First-principles data

Within DFT (r2SCAN), Ruddlesden–Popper Ba3Sn2O7 is found to have a shear modulus G of 68.5 GPa, a Young's modulus of 174 GPa, a Poisson's coefficient ν of 0.27, a mass per unit volume of 6.81 g/cm³, a bulk modulus B of 125 GPa and an elastic anisotropy index Aᵁ of 0.15. Within r²SCAN, harmonic, K5Au4Cd4 (I4/m, #87) is found to have a max. phonon freq. (r2SCAN) of 130 cm⁻¹, a lowest r2SCAN phonon frequency at zone-boundary points q = G/2 (negative if imaginary) of 17 cm⁻¹, a band-edge frequency ratio f_upper/f_lower of the first phononic bandgap calculated with r2SCAN (1 if no gap exists) of 1, an RMS displacement of Au along one axis at 0 K (r2SCAN) of 0.04562 Å, a r2SCAN Au-projected mean phonon frequency ⟨ω⟩ of 54 cm⁻¹ and a ⟨F⟩_Au (r²SCAN) of 43 N/m. Within r²SCAN with HSE06 band edges, Ni4B3 in contact with SiGe (100) (remark: this method failed its lab check) is found to have an n-type SBH of 0.72 eV and a p-type SBH of 0.32 eV. SrAuSb (P-6m2, #187) (-0.8% uniaxial strain along [11-20]) was studied in DFT (r2SCAN) (remark: without LO-TO splitting), where its maximum zone-center phonon frequency (no LO-TO splitting) equals 153 cm⁻¹. Within DFT (r2SCAN), Ca2Cu(PO4)2 (C2/m) (remark: without LO-TO splitting) is found to have a maximum zone-center phonon frequency (no LO-TO splitting) of 1129 cm⁻¹. Bi5O2S5 (C2/m) was studied in DFT (r2SCAN), where its imaginary part of the interband dielectric function at 0.5 eV equals 13, its imaginary part of the interband dielectric function at 0.75 eV equals 10, its imaginary part of the interband dielectric function at 1 eV equals 5.2, its imaginary part of the interband dielectric function at 1.25 eV equals 4.3, its imaginary part of the interband dielectric function at 1.5 eV equals 5.2 and its imaginary part of the interband dielectric function at 2 eV equals 6.3. The (11-20) surface of Gd6MoO12 (R-3) (ending in Gd over O, from the bulk band edges) was studied in hybrid DFT (HSE06), where its conduction band minimum below the vacuum level equals 1.16 eV. CrFe14Ir (Cmmm, #65) was studied in DFT (r2SCAN), where its smallest iron–iron separation d_min equals 2.44 Å, its Cr–Fe nearest-neighbor distance equals 2.51 Å and its Fe–Ir nearest-neighbor distance equals 2.51 Å. CoOF3 (C2/m, #12) was studied in r²SCAN+U+rVV10, where its slope of Eg versus pressure equals 32.9 meV/GPa, its calculated band gap volume deformation potential equals -1.02 eV, its calculated change in the smallest direct energy gap per unit volumetric strain equals -0.92 eV, its volume dependence of the magnetic moment, ∂ln m/∂ln V equals 0.03 and its bulk modulus B equals 31.0 GPa. WPd2Au (P4/mmm) was studied in DFT (r2SCAN), where its W-site field-gradient asymmetry parameter equals 0.00, its zz component of the Pd electric-field-gradient tensor in its principal axis system equals -0.88 ×10²¹ V/m², its Pd-site field-gradient asymmetry parameter equals 0.00, its magnitude of CQ(Pd) equals 14.0 MHz and its highest-frequency Pd NQR line equals 4.21 MHz. Within DFT (r2SCAN), LaY3S6 (P21/m) is found to have a S rms displacement from equilibrium along a, ⟨u_a²⟩^(1/2), at 298 K of 0.089 Å, a u_rms(S) along b at 298 K of 0.091 Å and a root mean square atomic displacement (S, ∥ c, 298 K) of 0.087 Å. Within hybrid DFT (HSE06), Rb2KLaCl6 (P21/c, #14) is found to have a calculated Eg (direct) of 6.88 eV and a calculated E_gap with SO coupling of 6.80 eV.